Calculated properties

Q: What does r²SCAN with HSE06 band edges give for a lithium vacancy defect (Vac_Li) in monoclinic NbLi5O5 (space group C2/m) (site 2a at 0 0 0, in the growth that favours it most)?
A: The formation energy at the VBM for charge state +2 is 0.34 eV, the formation energy at the VBM for charge state 0 is 1.63 eV and the formation energy at the VBM for charge state -1 is 2.96 eV.

Q: What does r²SCAN with HSE06 band edges give for lithium replacing zinc (Li_Zn) in cubic ordered ZnSe0.875S0.125 (space group F-43m) (site 16e at 0.62 0.62 0.62, in the growth that favours it most)?
A: The formation energy at the VBM for charge state +1 is 1.37 eV, the formation energy at the VBM for charge state 0 is 1.00 eV and the formation energy at the VBM for charge state -1 is 1.12 eV.

Q: What does r²SCAN+rVV10 with HSE06 band edges give for fluorine replacing tellurium (F_Te) in sphalerite-type cadmium(II) telluride (in the growth that favours it most)?
A: The formation energy at the VBM for charge state +1 is 0.56 eV, the formation energy at the VBM for charge state 0 is 2.02 eV and the formation energy at the VBM for charge state -1 is 2.84 eV.

Task: estimate the r²SCAN with HSE06 band edges result for Mg on La's site in La(CN2)Cl (space group P21/m) (in equilibrium with the phases into which the crystal would decompose) (remark: further charges may be stable).
Answer: formation energy at the VBM for charge state 0 3.70 eV and formation energy at the VBM for charge state -1 4.68 eV